Calculated properties

We ran r2SCAN, against HSE06's band edges on interstitial Cl in bixbyite In2O3 (Ia-3) and found that its defect's donor level, below the conduction-band bottom is 0.88 eV, its defect's acceptor level, above the valence-band top is 1.81 eV and its defect's deepest level, from the nearer band edge is 0.88 eV.
We ran r²SCAN on tetragonal Sr₂Pt₃AuGa₄ (P4̄m2) and found that its resistivity times mean free path along worst axis is 31.6 ×10⁻¹⁶ Ω m².
We ran r²SCAN on monoclinic Y₈CoIr₂ (C2/m) and found that its elastic constant (C46) is 4.4 GPa.
We ran r²SCAN on the (100) facet of monoclinic Y₂Al₃Si₂ (C2/m) (14.9 Å thick layer) and found that its work function is 3.67 eV.
We ran r²SCAN on tetragonal SrLa₂In₂ (P4/mbm) and found that its quadrupole coupling size (La) is 56.1 MHz, its highest NQR line (La) is 12.0 MHz, its field gradient Vzz (In) is -8.45 ×10²¹ V/m², its field gradient's asymmetry (In) is 0.38, its quadrupole coupling size (In) is 158 MHz and its highest NQR line (In) is 26.0 MHz.
When Hf6Co7Al16 (Fm-3m) is calculated with r²SCAN, the electrons per atom (filled shells, Hf 5d) is 3.2, the band centre from the Fermi level (filled shells, Hf 5d) is -2.18 eV, the electrons per atom (filled shells, Co 3d) is 8.0, the band centre from the Fermi level (filled shells, Co 3d) is -1.94 eV, the electrons per atom (filled shells, Al 3p) is 2.3 and the band centre from the Fermi level (filled shells, Al 3p) is -3.83 eV.
When substitutional arsenic on the selenium site in monoclinic La₄N₂Se₃ (C2/c) (8f site at (0.12, 0.13, 0.54), most favorable growth conditions for the defect) is calculated with r2SCAN+rVV10 with HSE06 band edges, the formation energy with Fermi level at valence band top (charge -1) is 2.10 eV.
We ran r²SCAN on Pd2P2O7 (C2/m) and found that its volume is 12.7 Å³ per atom.